Calculated properties

We ran DFT-r2SCAN on an AlCr5Se8(311) slab (F-43m) (Se (out of 3 Se) termination above Se, Al, 2 Cr (out of 3 Cr) and Cr and, on the other side, Cr (out of 3 Cr) termination above 2 Se (out of 3 Se) and Cr) and found that its average surface formation energy is 0.62 J/m² and its average of the principal surface stresses (mean of both faces, tension positive) is 0.4 N/m.
We ran SevenNet-0 (machine-learned potential) on K2Ni4TeSe3 (Amm2) (remark: doubtful: it relaxed to a cell whose proportions differ from the given one's by over 8%) and found that its compression modulus is 26 GPa.
When InP(100) on a GaAs(100) substrate, fit 2 is calculated with DFT-HSE06, the valence band offset of InP with respect to GaAs is -0.40 eV.
When Sr(HSeO3)2 (P-1) is calculated with r²SCAN+rVV10, the computed bandgap energy is 4.74 eV.
We ran DFT-r2SCAN on Ni3Zn (I4/mmm) and found that its net spin moment is 0.39 Bohr magnetons per atom.
We ran r²SCAN+rVV10 on the AgGaSe2(101)/AgI(110) interface and found that its ideal work of separation is 0.40 J/m², its smallest cross-interface atomic separation is 2.65 Å and its interface dipole Δ is -0.49 eV.
We ran DFT-r2SCAN on KMoO2(AsO4) (Pnma) (at T = 300 K) and found that its frequency at 50% cumulative lattice thermal conductivity for 100 nm grains is 78 cm⁻¹ and its frequency at 90% cumulative lattice thermal conductivity for 100 nm grains is 324 cm⁻¹.
When Y2MgAu2 (P4/mbm) is calculated with DFT-r2SCAN, the computed bandgap energy is 0.00 eV.
When MoSSe monolayer (S side down) supported on ZrSiSe is calculated with r²SCAN+rVV10 with HSE06 band edges (remark: this method failed a lab check: a barrier's change between two contacts, against spectra), the n-SBH is 0.621 eV and the p-SBH is 1.326 eV.
We ran DFT-PBEsol on Li2MgSiS4 (Pmn21) (temperature: 300) and found that its PBEsol phonon thermal conductivity in the c direction at 300 K from the Boltzmann transport equation is 8.61 W/m·K.
When Zn4TeSe3 (R3m) is calculated with r²SCAN+rVV10, the specific heat at constant volume at 298 K is 0.303 J/g·K.
We ran r²SCAN with spin–orbit coupling on KHg(SCN)3 (P21/m) and found that its spin-orbit-induced spin splitting in the valence band is 0.00 meV, its spin-splitting parameter α of the valence band is 0.00 eV Å, its conduction-band spin splitting is 0.00 meV and its conduction-band spin-splitting coefficient α is 0.00 eV Å.
When VSb3(PO4)6 (P1) is calculated with r²SCAN+U, the specific heat at constant volume at 298 K is 0.546 J/g·K.
We ran DFT-r2SCAN on Sc3ZnO (Cmcm) and found that its modulus of elasticity in shear is 66.4 GPa, its modulus of elasticity is 164 GPa, its Poisson's ratio (μ) is 0.23, its density is 4.32 g/cm3, its B is 101 GPa and its universal elastic anisotropy (AU) is 0.13.
We ran DFT-PBEsol on ZnAlSiN3 (P1) (remark: doubtful: it relaxed to a cell whose proportions differ from the given one's by over 8%) and found that its computed maximum gap around the Fermi energy is 3.416 eV and its computed HOMO-LUMO gap is 3.416 eV.
We ran DFT-r2SCAN on SrMg6Ge2 (P4/mmm) (remark: metallic, and in good metals electrons carry most of the heat) and found that its bulk-to-shear modulus ratio is 1.38, its speed of sound (longitudinal) is 5.42 km s⁻¹, its vt is 3.29 km s⁻¹, its average sound velocity is 3.63 km s⁻¹, its θD is 380 K and its minimal lattice thermal conductivity (k_min) is 0.82 W/m·K.
We ran r²SCAN+rVV10 on SrLa2SnO (P4/mmm) and found that its size of the La NMR quadrupolar coupling CQ is 67.1 MHz, its La NQR frequency ν_NQR (highest line) is 14.2 MHz, its main component Vzz of the EFG tensor at O is 1.28 ×10²¹ V/m², its O-site field-gradient asymmetry parameter is 0.00, its size of the O NMR quadrupolar coupling CQ is 0.795 MHz and its O NQR frequency ν_NQR (highest line) is 0.239 MHz.
We ran r²SCAN+rVV10 shifted to the HSE06 gap on C17H15NO3 (P-1) and found that its direct absorption onset at α = 1 μm⁻¹ is 3.29 eV, its computed offset of the absorption onset above the band gap is 0.15 eV, its direct absorption onset at α = 10 μm⁻¹ is 3.31 eV, its α at 589 nm (direct transitions only) is 0.00 per μm and its ideal solar cell efficiency η (thickness L = 0.5 μm, direct absorption) is 2.2 %.
We ran r²SCAN+rVV10 on NaLi2Sr8Cu2Si4Cl5 (R-3m) and found that its density is 3.41 g/cm3, its E_compound − E_competing phases is 13 meV/atom and its atomization energy per atom is 3.72 eV per atom.
When the Ca 2p core level of Ca2Ta2O7 (Fd-3m) (reference: calcium, in space group 225) is calculated with DFT-r2SCAN, the BE relative to the VBM is 344.59 eV, the core-level ΔEb is -1.61 eV, the initial-state shift is -4.14 eV and the relaxation contribution to the binding energy shift is 2.53 eV.
We ran DFT-r2SCAN on K3B5O8(OH)2 (Fdd2) and found that its electron effective mass along a is 0.53 m_0, its conduction-band effective mass along c is 0.57 m_0 and its me* along b is 0.70 m_0.
We ran DFT-r2SCAN on Al4GeS4 (Pa-3) and found that its formation energy relative to the convex hull is 0.0 meV/atom, its atomization energy per atom is 4.31 eV per atom and its density is 2.68 g/cm3.
We ran r²SCAN+rVV10 with HSE06 band edges on an As_S center in ZrS3 (P21/m) (2e Wyckoff site, (x, y, z) = (0.03, 0.25, 0.83)) and found that its (+2/+3) defect level above the top of the valence band is 0.04 eV, its (+2/+3) defect level below the bottom of the conduction band is 1.95 eV, its (+1/+2) defect level above the top of the valence band is 0.49 eV, its (+1/+2) defect level below the bottom of the conduction band is 1.49 eV, its (0/+1) defect level above the top of the valence band is 1.02 eV and its (0/+1) defect level below the bottom of the conduction band is 0.96 eV.
We ran DFT-r2SCAN on Dy10TiSi9O34 (Cm) and found that its volume per atom is 13.3 Å³/atom.